Simulation summary

r2SCAN gives Ca<sub>4</sub>RhAg [C2/c, no. 15] a stiffness coefficient c<sub>11</sub> of 58.7 GPa, a stiffness coefficient c<sub>12</sub> of 12.8 GPa, a stiffness coefficient c<sub>13</sub> of 18.4 GPa, a stiffness coefficient c<sub>22</sub> of 54.9 GPa, a stiffness coefficient c<sub>23</sub> of 19.4 GPa and a stiffness coefficient c<sub>33</sub> of 61.7 GPa. r2SCAN predicts that Zr<sub>4</sub>MoIr<sub>3</sub> [I4/mmm, no. 139] has a stiffness coefficient c<sub>11</sub> of 303 GPa, a stiffness coefficient c<sub>12</sub> of 160 GPa, a stiffness coefficient c<sub>13</sub> of 128 GPa, a stiffness coefficient c<sub>33</sub> of 332 GPa, a stiffness coefficient c<sub>44</sub> of 66.0 GPa and a stiffness coefficient c<sub>66</sub> of 77.0 GPa.